First-principles data

r2SCAN+rVV10 gives a (110)-oriented surface of In2Se5 (I4/m, No. 87) (top layer a half layer of Se, then Se and In2Se2) a calculated E_g,surf of 1.33 eV.
r2SCAN+rVV10 predicts that CaCd2Sb2 (P-3m1, No. 164) has an electron occupation of the 4d subshell per cadmium atom of 10, a centre of gravity of the occupied Cd 4d states with respect to the top of the valence band of -9.34 eV, an electron occupation of the 5s subshell per antimony atom of 1.8, a centre of gravity of the occupied Sb 5s states with respect to the top of the valence band of -9.57 eV, an electron occupation of the 5p subshell per antimony atom of 4.7 and a centre of gravity of the occupied Sb 5p states with respect to the top of the valence band of -2.54 eV.
DFT (r2SCAN) predicts that MnGaSi (I4/mmm, No. 139) has an imaginary part of the interband dielectric function at 3 eV of 15 and an imaginary part of the interband dielectric function at 5 eV of 21.
DFT (r2SCAN) predicts that the nitrogen–vacancy pair (Vac_Ge–N_Ge) in germanium (Ge) has a pair binding energy (N_Ge^{1+} + Vac_Ge^{1-} ⇌ (N_Ge–Vac_Ge)^{0}, positive means attraction) of 1.59 eV, a pair binding energy (N_Ge^{0} + Vac_Ge^{1-} ⇌ (N_Ge–Vac_Ge)^{1-}, positive means attraction) of 1.61 eV, a pair binding energy (N_Ge^{0} + Vac_Ge^{2-} ⇌ (N_Ge–Vac_Ge)^{2-}, positive means attraction) of 1.59 eV and a pair binding energy (N_Ge^{1-} + Vac_Ge^{2-} ⇌ (N_Ge–Vac_Ge)^{3-}, positive means attraction) of 1.36 eV.
SevenNet-0 (machine-learned potential) predicts that V6Zn2N (P4/mmm, No. 123) has a volume of 13 A^3/atom.
DFT (r2SCAN) predicts that Ba8Au5F (I-4) has a mean atoms-in-molecules (AIM) basin volume for Ba of 37.9 Å^3, a mean atoms-in-molecules (AIM) basin volume for Au of 53.2 Å^3 and a mean atoms-in-molecules (AIM) basin volume for F of 19.7 Å^3.
r2SCAN+rVV10 predicts that C11H10N2O2 (Cc, No. 9) has an electron DOS effective mass of 7.6 m0, a CB effective density of states at 300 K of 5.2e+20 cm^-3, an energy difference between the first and second conduction bands of 0.25 eV, an effective mass of a hole (m*_h) of 13 m0, a DOS effective mass m*_DOS (holes) of 12 m0 and a N_V (300 K) of 1.1e+21 cm^-3.
r2SCAN+rVV10 predicts that Cs3Tb2DyTe6 (C2/m) has an energy separation between the two highest valence bands of 0.00 eV.
DFT (r2SCAN) gives Ru5AuGa6 (Immm) an average DOS within approximately ±0.4 eV of the Fermi level of 0.420 states/eV per atom.
DFT (r2SCAN) predicts that MgZn3Se4 (P-43m, No. 215) has a shear modulus μ of 25.6 GPa, a Young's modulus E of 67.3 GPa, a ν of 0.31, a crystallographic density D_x of 4.71 g/cm^3, a hydrostatic bulk modulus of 60.5 GPa and an A^U of 0.83.
r2SCAN+U gives Tl4Cu3F10 (I4/mmm, No. 139) a nearest-neighbour bond length d(Cu–F) of 1.89 angstrom and a nearest-neighbour bond length d(Tl–F) of 2.84 angstrom.
r2SCAN + spin-orbit coupling predicts that electron transport in rubidium trisulfide (Rb2S3) (Cmc21, No. 36) has a maximum S²σ/τ at 300 K of 5.9 ×10¹⁰ W/(m K² s), a maximum S²σ/τ at 600 K of 16 ×10¹⁰ W/(m K² s) and a maximum S²σ/τ at 900 K of 27 ×10¹⁰ W/(m K² s).
r2SCAN+rVV10 gives I4/mcm CuAl2(110) on R-3 CaPdF6(01-12) a minimum atom–atom distance between film and substrate of 1.69 angstrom and a potential step due to the interface dipole of -3.29 eV.
DFT (r2SCAN) gives Ti6Nb3FeRu2 (Cmmm) (remark: doubtful: a missing or small moment may come from starting with too little spin, or none) an average DOS within approximately ±0.4 eV of the Fermi level of 0.794 states/eV per atom.
r2SCAN+SOC gives B substituting for N in θ-TaN (P-6m2) (1 in 18) an average DOS within approximately ±0.4 eV of the Fermi level of 0.274 states/eV per atom.
DFT (LDA) predicts that Cs2NaIrCl6 (Fm-3m, No. 225) (remark: doubtful: it includes the strain energy of another functional's geometry) has a formation energy from the elements of -1.7 eV per atom.
DFT (r2SCAN) predicts that Pd2PtAgB (P4/mmm, No. 123) has a volume-specific absorption cross-section σ_abs/V of a small sphere in H₂O (400–700 nm) of 20 μm²/μm³ and a volume-specific absorption cross-section σ_abs/V of a small sphere in H₂O (700–1350 nm) of 3.3 μm²/μm³.
DFT (r2SCAN) gives β-silver molybdate a mean on-site force constant Φ_ii of Ag of 45 N/m, a mean on-site force constant Φ_ii of Mo of 883 N/m and a mean on-site force constant Φ_ii of O of 213 N/m.
DFT (r2SCAN) predicts that MgAs2O6 (P-31m, No. 162) (-2.4% strain applied along the [11-20] axis) has a volume of 10 A^3/atom.
r2SCAN+rVV10 predicts that TiGa3(101) (I4/mmm)/PbTe(100) (Fm-3m) has a minimum atom–atom distance between film and substrate of 2.63 angstrom.
r2SCAN shifted to the HSE06 gap predicts that NaTl2F7 (R-3m, No. 166) has a refractive index extrapolated to infinite wavelength of 1.64, a high-frequency dielectric constant of 2.70, an optical constant n at 589 nm of 1.67, a long-wavelength Δn of 0.065, a birefringence (λ = 589 nm) of 0.068 and an Abbe number (ν_d) of 29.
DFT (r2SCAN) gives Rb3AuI4 (Cmmm) (remark: without LO-TO splitting) a highest-frequency Γ mode without LO–TO splitting of 176 cm⁻¹.
DFT (r2SCAN) predicts that CoPd3Pt4 (I4/mmm, No. 139) has an intraband plasma frequency of 5.73 eV, a root mean square (RMS) electron velocity on the Fermi surface of 4.67 ×10⁵ m/s, a product of electrical resistivity ρ and carrier mean free path λ of 8.27 ×10⁻¹⁶ Ω m², an ω_p,min of 4.87 eV, a ħω_p (max) of 6.12 eV and a ρ × λ (best axis) of 7.55 ×10⁻¹⁶ Ω m².
r2SCAN with HSE06 band edges gives a sodium antisite on the yttrium site (Na_Y) in NaY(PO4)F (C2/m, No. 12) (remark: further charges may be stable) a luminescence band width at 300 K for capture of an electron by the defect with charge -1 of 0.88 eV.